DFT results

Compound  Symmetry  Theory  Remark  Result
Cu2InGaSe4  I-42m  optB88-vdW  -  volume of the conventional unit cell (16 atoms) 390.1 Å³; volume per atom 24.38 Å³
Sn3Se2Te  P-3m1  DFT (r2SCAN)  -  volume of the conventional unit cell (6 atoms) 173.2 Å³
YScCuNi  F-43m  DFT (LDA)  -  volume of the conventional unit cell (Z = 4) 270.4 Å³
Mn3FeCo4  P4/mmm  DFT (r2SCAN)  -  volume of the conventional unit cell (Z = 1) 91.86 Å³; volume per atom 11.48 Å³
Gd2MnCrO6  P21/c  r²SCAN+U  -  volume of the conventional unit cell 227.8 Å³; number of formula units Z 2
SnO2  P6222  DFT (r2SCAN)  -  volume of the conventional unit cell 205.6 Å³; number of atoms in the cell 9; volume per atom 22.85 Å³
Hf2Pt2ZnCd  P-1  DFT (r2SCAN)  -  volume of the conventional unit cell 106.7 Å³; number of formula units Z 1
YZr3S6  C2/m  DFT (r2SCAN)  -  volume of the conventional unit cell 430.2 Å³; number of atoms in the cell 20; volume per atom 21.51 Å³
Ni4SiGe  Imma  DFT (r2SCAN)  -  volume of the conventional unit cell 280.2 Å³; number of formula units Z 4
GaAlTeO6  P-421m  hybrid DFT (HSE06)  -  volume of the conventional unit cell (Z = 2) 179.1 Å³
Na2Li2BaP2  R-3m  DFT (PBEsol)  -  volume of the conventional unit cell (hexagonal axes, 21 atoms) 459.4 Å³
NaIrSe2  R-3m  hybrid DFT (HSE06)  -  volume of the conventional unit cell (hexagonal axes) 246.2 Å³; number of formula units Z 3
InGaSn2  P4/mmm  DFT (PBEsol)  -  volume of the conventional unit cell 96.86 Å³; number of formula units Z 1; volume per atom 24.21 Å³
Cs4Ag2VPS8  P-1  hybrid DFT (HSE06)  -  volume of the conventional unit cell (Z = 2) 1056 Å³
CoNiGe2  Pmc21  DFT (PBEsol)  -  volume of the conventional unit cell (Z = 2) 103.0 Å³
HfZr3O8  I-42m  DFT (PBEsol)  -  volume of the conventional unit cell 264.5 Å³; number of formula units Z 2
RhAuZn  Pmma  DFT (r2SCAN)  -  volume of the conventional unit cell 178.4 Å³; number of formula units Z 4
WMoN2  P-3m1  DFT (r2SCAN)  -  volume of the conventional unit cell (4 atoms) 40.25 Å³; volume per atom 10.06 Å³
RhCuAl4  R-3m  DFT (r2SCAN)  -  volume of the conventional unit cell (hexagonal axes) 291.2 Å³; number of atoms in the cell 18
MnRu2Sn  R-3m  DFT (r2SCAN)  -  volume of the conventional unit cell (hexagonal axes, Z = 3) 179.3 Å³
HfCoP  Pnma  CHGNet 0.3.0 (machine-learned potential)  -  volume of the conventional unit cell (12 atoms) 163.9 Å³; volume per atom 13.65 Å³
TiTe  Pnma  DFT (LDA)  -  volume of the conventional unit cell (Z = 4) 163.1 Å³
NbSnPtTe6  R3  rVV10  -  volume of the conventional unit cell (hexagonal axes, 27 atoms) 824.8 Å³; volume per atom 30.55 Å³
U2NiZnSn2  P-6m2  SOGGA11  doubtful  volume of the conventional unit cell (6 atoms) 120.7 Å³; volume per atom 20.12 Å³
perovskite MnVO3  Pnma  r²SCAN+U  -  volume of the conventional unit cell 200.0 Å³; number of atoms in the cell 20
CuC2N3  Cmcm  rVV10  -  volume of the conventional unit cell (Z = 4) 322.0 Å³; volume per atom 13.42 Å³
RbCaI3  R-3c  r²SCAN+rVV10  -  volume of the conventional unit cell (hexagonal axes) 1308 Å³; number of atoms in the cell 30
Sc2BiSbO8  Cmmm  SevenNet-l3i5 (machine-learned potential)  -  volume of the conventional unit cell 306.3 Å³; number of formula units Z 2; volume per atom 12.76 Å³
Fe2CoPb  F-43m  BEEF-vdW  -  volume of the conventional unit cell 232.3 Å³; number of formula units Z 4
RbNaIn2I8  P-3  r²SCAN+rVV10  -  volume of the conventional unit cell 518.2 Å³; number of formula units Z 1
Si3N  P6322  MACE-MPA-0 (machine-learned potential)  -  volume of the conventional unit cell 99.51 Å³; number of formula units Z 2
Ti3CoPd2Ge3  Amm2  PET-OMat-S (machine-learned potential)  -  volume of the conventional unit cell (Z = 2) 273.1 Å³